Crystal; Symmetry; Theory; DMC atomization energy per atom [eV/atom]
trigonal Sb2B9N9; P321; diffusion Monte Carlo on cohesion (with LDA's fixed nodes); 6.39